Calculated properties

According to r2SCAN+rVV10 with HSE06 band edges, P2/c MgWO4(010) on P-4m2 CdZnTe2(100) [zincblende (110)] has a valence offset (film less substrate) of -2.62 eV and a conduction offset (film less substrate) of 0.665 eV.

According to r2SCAN+rVV10 with HSE06 band edges, the orthorhombic Zn2SnO4(101) [spinel (111)]/trigonal HfS2(0001) heterointerface has a valence offset (film less substrate) of 0.542 eV and a conduction offset (film less substrate) of 1.51 eV.

According to r2SCAN+rVV10 with HSE06 band edges, the rhombohedral Sr3P2O8(01-12)/hexagonal AlN(11-20) heterointerface has a valence offset (film less substrate) of -1.65 eV and a conduction offset (film less substrate) of 0.238 eV.

At the r2SCAN+rVV10 with HSE06 band edges level, the fluorite ThO2(110)/orthorhombic Ge2ON2(110) heterointerface shows a valence offset (film less substrate) of -0.209 eV and a conduction offset (film less substrate) of 1.36 eV.

At the r2SCAN+rVV10 with HSE06 band edges level, the cubic BN(110)/cubic In2O3(110) heterointerface shows a valence offset (film less substrate) of 1.41 eV and a conduction offset (film less substrate) of 4.60 eV.

According to r2SCAN+rVV10 with HSE06 band edges, the orthorhombic YAlO3(100)/tetragonal RuIn3(101) heterointerface has a valence offset (film less substrate) of -4.21 eV and a conduction offset (film less substrate) of 2.58 eV.

According to r2SCAN+rVV10 with HSE06 band edges, the cubic NaF(100)/orthorhombic BaTiO3(100) heterointerface has a valence offset (film less substrate) of -2.22 eV and a conduction offset (film less substrate) of 3.10 eV.

According to r2SCAN+rVV10 with HSE06 band edges, P63/mmc InGaO3(0001) on P63/mmc BN(0001) has a valence offset (film less substrate) of -2.79 eV and a conduction offset (film less substrate) of -5.01 eV.

According to r2SCAN+rVV10 with HSE06 band edges, I41/a BaWO4(001) on P-3m1 CaMg2Sb2(0001) has a valence offset (film less substrate) of -4.86 eV and a conduction offset (film less substrate) of 0.182 eV.

At the r2SCAN+rVV10 with HSE06 band edges level, the chalcopyrite CuAlTe2(001)/tetragonal CdSnAs2(100) heterointerface, fit 2 (remark: not checked against measurements) shows a valence offset (film less substrate) of 0.12 eV and a conduction offset (film less substrate) of 2.04 eV.

According to r2SCAN+rVV10 with HSE06 band edges, the rhombohedral CaGa2As2(20-25)/rhombohedral InSe(0001) heterointerface has a valence offset (film less substrate) of 1.50 eV and a conduction offset (film less substrate) of 0.78 eV.

According to r2SCAN+rVV10 with HSE06 band edges, F-43m CdTe(110) on Pnma MoO3(100) has a valence offset (film less substrate) of 3.00 eV and a conduction offset (film less substrate) of 1.09 eV.